First-principles data

| Formula | Symmetry | Method | Result |
|---|---|---|---|
| Cd4SnS3Te2 | I4mm | DFT-PBE | volume of the unit cell (Z = 2) 505.0 Å³ |
| rock-salt HV | Fm3̄m | DFT-PBEsol | cell volume V (Z = 4) 59.36 Å³ |
| SZn | P3m1 | DFT-PBE | volume of the conventional unit cell 323.0 Å³; number of formula units Z 8 |
| YPt2NiGa4 | R-3m | DFT-HSE06 | unit-cell volume (hexagonal axes, Z = 3) 394.5 Å³ |
| Ti2MoC2Si | P63mc | PET-MAD-S 1.6 (machine-learned potential) | cell volume 143.4 Å³; number of formula units Z 2 |
| HgLiNa | P6̄m2 | RPBE | volume of the unit cell (3 atoms) 70.54 Å³ |
| IrAsO4 | I41md | DFT-PBEsol | cell volume V (Z = 4) 249.1 Å³ |
| CaTiGe2O7 | C2 | SevenNet-0 (machine-learned potential) | unit cell volume (Z = 2) 281.0 Å³; volume per atom 12.77 Å³ |
| Li₂O | Pn3̄m | DFT (LDA) | unit cell volume 67.89 Å³; number of atoms in the cell 6 |
| O₄SrTe | P2/c | DFT-r2SCAN | unit cell volume (12 atoms) 175.5 Å³ |
| C₂HfSi | R3m | DFT-r2SCAN | unit cell volume (hexagonal axes) 627.6 Å³; number of formula units Z 12 |
| Hf₇O₄₄Th₁₄Ti | P1 | DFT-r2SCAN | unit cell volume 910.8 Å³; number of atoms in the cell 66 |
| BiK₂Li | Cmcm | DFT-r2SCAN | unit cell volume 599.1 Å³; number of formula units Z 4 |
| C₆GeSi₅ | P3m1 | GFN1-xTB (tight binding) | conventional cell volume 137.3 Å³; number of formula units Z 1; volume per atom 11.44 Å³ |
| In₃Rh₄Ti | I4/mmm | DFT-PBEsol | cell volume 253.1 Å³; number of formula units Z 2 |
| Al₄Ni₃Y | Im3̄m | DFT (LDA) | cell volume (Z = 2) 228.3 Å³ |
| ZrW | Cmmm | DFT-PBE | volume of the conventional unit cell (Z = 2) 74.51 Å³; volume per atom 18.63 Å³ |
| Al₈CuRu₃ | Immm | DFT-PBEsol | cell volume V (24 atoms) 330.9 Å³ |
| H₆Ni₂U | P6/mmm | DFT-r2SCAN | cell volume 69.93 Å³; number of atoms in the cell 9; volume per atom 7.770 Å³ |
| B3 AlSb | - | vdW-DF3-opt2 | volume of the unit cell 236.8 Å³; number of atoms in the cell 8 |
| Ca₃Fe₁₂O₄₈Ti₁₆Zn | P1 | r²SCAN+U | unit cell volume 836.8 Å³; number of formula units Z 1 |
| MgH2OCl2 | Pnma | DFT-HSE06 | unit cell volume 374.2 Å³; number of atoms in the cell 24; volume per atom 15.59 Å³ |
| AgCu₂S₂TaTe₂ | Cmm2 | DFT-r2SCAN | cell volume V (Z = 2) 412.6 Å³ |
| ClIK | Cm | HISS | unit cell volume 504.8 Å³; number of atoms in the cell 12 |